Calculated properties

Compound, Space group, System, Theory, Remark, Result
Ca5Po4Se, Immm, -, r2SCAN+rVV10, -, E(VB) − E(VB−1) 0.10 eV
As6 Ca10 O26, "P1, no. 1", -, r2SCAN+rVV10, -, mass density 3.76 g/cm^3; energy relative to the most stable decomposition products -1 meV/atom; atomisation energy per atom 5.26 eV/atom
Rb4La3SbS8, R-3m, -, r2SCAN+rVV10, -, conduction-band effective mass parallel to the ab plane 0.83 mₑ; electron effective mass along the c axis 0.76 mₑ
Mg1 Ni1 O3, "R-3, no. 148", -, r2SCAN+rVV10, -, magnetization M 0.00 Bohr magnetons per atom
Fe1 Ga1 Ir6, "P4/mmm, no. 123", -, r2SCAN meta-GGA, -, bare Drude plasma energy 5.08 eV; lowest principal unscreened plasma frequency 4.71 eV; LSPR quality factor −ε′/ε″ (λ = 633 nm) 0.33; percentage of solar radiation absorbed by an opaque slab 28 %; daylight transmittance of a 10 nm film 10 %; hyperbolic window width 0.00 eV
B1 Mn1 W1, "C2/m, no. 12", -, r2SCAN meta-GGA, -, unscreened plasma frequency 2.10 eV; √⟨v_F²⟩ 2.52 ×10⁵ m/s; ρ0 × λ 30.4 ×10⁻¹⁶ Ω m²; minimum unscreened plasma frequency 1.99 eV; highest plasma frequency ωp in any direction 2.16 eV; resistivity × MFP along the best axis 29.3 ×10⁻¹⁶ Ω m²
Ge3 La2, "Immm, no. 71", -, r2SCAN meta-GGA, -, bare Drude plasma energy 2.80 eV; lowest principal unscreened plasma frequency 2.29 eV; lowest bulk plasmon energy 13.57 eV; LSPR quality factor −ε′/ε″ (λ = 633 nm) 0.04; percentage of solar radiation absorbed by an opaque slab 44 %; daylight transmittance of a 10 nm film 22 %
Cs1 Cu1 S3 Te1, "P213, no. 198", -, r2SCAN+rVV10, -, magnetization M 0.00 Bohr magnetons per atom
Be1 Hg3 Te4, "I-42m, no. 121", -, r2SCAN meta-GGA, -, modulus of rigidity 18 GPa; tensile modulus 48 GPa
Mn1 Te6 Ti2, "C2/m, no. 12", "freestanding sheet, layer count 2", HSE06 hybrid DFT, -, calculated energy band gap 0.00 eV
barium hexafluorophosphate, "P-4m2, no. 115", -, r2SCAN+rVV10, -, principal EFG component Vzz at the Ba site 0.112 ×10²¹ V/m²; (Vxx − Vyy)/Vzz at the Ba site 0.00; magnitude of the Ba quadrupole coupling constant 0.641 MHz; highest nuclear quadrupole resonance frequency of barium 0.321 MHz; principal EFG component Vzz at the P site -0.54 ×10²¹ V/m²; (Vxx − Vyy)/Vzz at the P site 0.71
diamond-cubic carbon, -, "chromium diffusing interstitially, q=0", CCSD(T) embedded in RPA+, "At the highest saddle the closed shell isn't the lowest electronic state; In earlier runs, with structures that HSE06 relaxed itself, its barrier was 2.75 eV, so r2SCAN's may not suit this or the later methods; The program warned of embedding_orbital_count_uncertain", three-dimensional diffusion barrier 3.33 eV